DFT results

[r²SCAN+rVV10] monoclinic K2 S1 Sc2 Se3 [Pm]: dimensionless Fröhlich parameter α (holes) = 1.54, Fröhlich polaron binding energy for holes = 54.1 meV, average energy of the polar LO modes = 35 meV, total (electronic + ionic) dielectric constant used for polaron modeling = 13.2